Simulation summary

- (1 0 0)-oriented N4 Ta2 Zn1 surface (Fd-3m): r²SCAN E_surf 1.5 J/m²
- Hf2 Pt4 Sb4 Zr1 (I-42m), carbon substituting for antimony (C_{Sb}), crystallographic site 4e, x/a = 0, y/b = 0, z/c = 0.27: HSE06 (+/0) thermodynamic transition level above the valence band edge 0.41 eV, (+/0) thermodynamic transition level below the conduction band edge 1.06 eV, (0/-) thermodynamic transition level above the valence band edge 0.71 eV, (0/-) thermodynamic transition level below the conduction band edge 0.76 eV
- N4 Y3 Zr2 (P-3m1): r2SCAN+rVV10 ρ_calc 6.17 g/cm³, decomposition energy (negative if stable) 44 meV atom⁻¹, E_coh 6.71 eV atom⁻¹, total density of states (TDOS) at E_F 0.22 per eV per atom
- LaPdIn3 (I4mm): LDA electronic DOS in a window of about ±0.2 eV centered on the Fermi energy 0.496 states/eV per atom
- Al3 Au7 La2 (P2/m): r²SCAN atomic volume 20 Å³ per atom
- Cd3Cr9TeS15 (P1), (001) surface: r²SCAN (remark: may be polar) E_surf 0.7 J/m²
- Ag1 Al1 Cu1 In1 Se4 (I-4): r2SCAN+D3(BJ) m_h* (harmonic average over directions) 0.223 m₀
- Ag1 Al3 Cu3 (I4mm): r²SCAN atomic volume 14 Å³ per atom
- Cl6 Cs1 Sb1 (C2/c): r2SCAN+rVV10 normalized first moment of the occupied Cl 3p projected density of states about the VBM -1.33 eV
- MgTiNiRh (F-43m): r²SCAN atomic volume 14 Å³ per atom
- Cu5 In1 Se4 (P1): r2SCAN+rVV10 ρ_calc 6.32 g/cm³, decomposition energy (negative if stable) 74 meV atom⁻¹, E_coh 3.64 eV atom⁻¹, total density of states (TDOS) at E_F 0.02 per eV per atom
- In(101) in contact with Si-terminated caesium chloride-structured RuSi(111): r2SCAN+rVV10 work of separation 1.51 J/m², W_adh (upper limit 2 × metal surface energy) 1.03 J/m², wetting angle 0 °, equilibrium interface separation d_eq 2.25 angstrom
- Ag1 H1 Te1 (P2_1/m), keeping the NaHTe lattice: MACE-MPA-0 (machine-learned potential) (remark: without LO-TO splitting) top zone-centre optical mode 1767 cm⁻¹
- (10-11)-oriented B2 Ir2 Ru1 surface (P6_3/mmc): r²SCAN E_surf 2.2 J/m²
- LiNb2O5 (Cmcm): r²SCAN DOS at the Fermi level 0.14 per eV per atom
- Ni1 Ti1 Zn3 (Pm-3m): r²SCAN reflectivity at 450 nm 42 %, reflectivity at 550 nm 51 %, reflectivity at 633 nm 47 %, reflectivity at 650 nm 48 %
- O8 P2 Sr1 Zr1 (P-1), lanthanum substituting for strontium (La_{Sr}), at the chemical potential limit most favorable to the defect: r2SCAN with HSE06 band edges (remark: further charges may be stable) formation energy with the Fermi level at midgap -0.30 eV
- Au1 Sb1 Sn1 (P3m1), pressure: 6 GPa: r²SCAN atomic volume 23 Å³ per atom
- C14H34B18CoOS4 (P1): r2SCAN+rVV10 2p-projected electron count per C site in the occupied bands 2.8, normalized first moment of the occupied C 2p projected density of states about the VBM -6.22 eV, 2p-projected electron count per O site in the occupied bands 4.9, normalized first moment of the occupied O 2p projected density of states about the VBM -4.81 eV, 3p-projected electron count per S site in the occupied bands 3.7, normalized first moment of the occupied S 3p projected density of states about the VBM -5.01 eV
- K2 O8 P2 Te1 (P4bm), gap: G0W0: the Bethe-Salpeter equation (on r2SCAN's bands, from G0W0's gap) computed E_opt (lowest bright exciton, QP gap from G0W0) 5.99 eV
- Ru1 Y3 Zn2 (Cmmm): r²SCAN shear modulus of elasticity 37.0 GPa, elastic modulus (E) 95.8 GPa, ν 0.29, ρ_calc 6.39 g/cm³, bulk modulus under hydrostatic loading 77.3 GPa, Ranganathan–Ostoja-Starzewski anisotropy index 0.15
- Au3 Bi1 Ca4 (I4/mmm): r²SCAN reflectivity at 450 nm 52 %, reflectivity at 550 nm 65 %, reflectivity at 633 nm 68 %, reflectivity at 650 nm 69 %
- (0001)-oriented Dy2 Ir3 Mn1 surface (P6_3/mmc): r²SCAN E_surf 1.9 J/m²
- Fe9 Ga1 (R-3m): r²SCAN formation enthalpy -0.1 eV atom⁻¹